Calculated properties

r²SCAN run on MoNb4C5(310) surface (#87) (remark: on (310), O next to Nb, H to C and Nb) finished: r2SCAN E_act for H2O_ads dissociation = 0.39 eV, H2O dissociation TS energy (r2SCAN) = -0.19 eV